Task: estimate the r2SCAN result for L21 TbCu2In (remark: 4f moments left out).
Answer: net moment per formula unit 0.00 μB

Task: estimate the r²SCAN+rVV10 result for FeSc2TaS6 (P21/m, monoclinic).
Answer: net moment per formula unit 0.00 μB

Q: What does r²SCAN+rVV10 give for TiTaV2O9I (P4/n, tetragonal)?
A: The net moment per formula unit is 0.00 μB.

Q: What does r2SCAN give for BaB4O7 (Pmn21)?
A: The net moment per formula unit is 0.00 μB.

Task: estimate the r2SCAN result for Sr3Ni2O5F2 (I4/mmm, tetragonal).
Answer: net moment per formula unit 0.00 μB

Task: estimate the HSE06 result for FeRh2In (R-3m, rhombohedral) (remark: not the ground state).
Answer: net moment per formula unit 0.00 μB

Q: What does BEEF-vdW give for RuIrCo6 (Pmm2, orthorhombic) (remark: another spin order may be lower)?
A: The net moment per formula unit is 8.82 μB.

Q: What does HSE06 give for CoNi8 (I4/mmm, tetragonal)?
A: The net moment per formula unit is 8.43 μB.

Task: estimate the r2SCAN result for YInN2 (P3m1, trigonal).
Answer: net moment per formula unit 0.00 μB

Task: estimate the PBE result for Cs2PdO2 (Immm, orthorhombic).
Answer: net moment per formula unit 0.00 μB

Task: estimate the r²SCAN+U result for Ca9FeO10 (R-3m, rhombohedral) (remark: the magnetic order is undecided).
Answer: net moment per formula unit 4.0 μB

Q: What does r2SCAN give for LaAuO3 (Pbcm, orthorhombic)?
A: The net moment per formula unit is 0.00 μB.

Task: estimate the r²SCAN+rVV10 result for NbV2S5Se (P3m1) (remark: another spin order may be lower).
Answer: net moment per formula unit 2.13 μB

Task: estimate the r2SCAN result for beta-iron tetraphosphide (C2/c, monoclinic).
Answer: net moment per formula unit 0.00 μB

Task: estimate the LDA result for CrAu4 (I4/m) (remark: other calculations of this phase find no net moment).
Answer: net moment per formula unit 3.63 μB

Q: What does r2SCAN give for Sc4MnRh5 (P4/mmm, tetragonal)?
A: The net moment per formula unit is 4.64 μB.

Q: What does r²SCAN+U give for CoMnO2 (Fd-3m, cubic)?
A: The net moment per formula unit is 0.00 μB.

Q: What does r2SCAN give for Yb(NH2)2 (I41/amd)?
A: The net moment per formula unit is 0.11 μB.

Task: estimate the r2SCAN result for TlAgS (Pnma, orthorhombic).
Answer: net moment per formula unit 0.00 μB

Task: estimate the r²SCAN+rVV10 result for Bi2NbO5 (P2/c, monoclinic).
Answer: net moment per formula unit 0.00 μB

Q: What does HSE06 give for NaBiHf2O6 (R3, rhombohedral)?
A: The net moment per formula unit is 0.00 μB.

Task: estimate the r2SCAN result for BaMg2(PO4)2 (R-3).
Answer: net moment per formula unit 0.00 μB

Q: What does r²SCAN+U give for Fe4(PO4)3 (Cc, monoclinic)?
A: The net moment per formula unit is 0.00 μB.

Q: What does r2SCAN give for niobium indium carbide (P-3m1, trigonal)?
A: The net moment per formula unit is 0.00 μB.

Task: estimate the r2SCAN result for Ti3AlGeSi4 (Cmcm).
Answer: net moment per formula unit 0.00 μB

Q: What does r2SCAN give for UMoB4 (Pbam, orthorhombic) (remark: the magnetic order is undecided)?
A: The net moment per formula unit is 1.77 μB.

Q: What does r2SCAN give for CuCd2(PO4)2 (P-1, triclinic)?
A: The net moment per formula unit is 0.00 μB.

Q: What does r²SCAN+rVV10 give for K2SnO3 (Pnma)?
A: The net moment per formula unit is 0.00 μB.

Q: What does r2SCAN give for WOs2C2 (P63/mmc, hexagonal)?
A: The net moment per formula unit is 0.00 μB.

Task: estimate the vdW-DF-cx result for Ni4Rh (I4/m).
Answer: net moment per formula unit 3.51 μB

Task: estimate the r²SCAN+U result for Pb2AcFeO6 (R3, rhombohedral).
Answer: net moment per formula unit 0.00 μB

Task: estimate the r²SCAN+rVV10 result for SrAu2 (P6/mmm, hexagonal).
Answer: net moment per formula unit 0.00 μB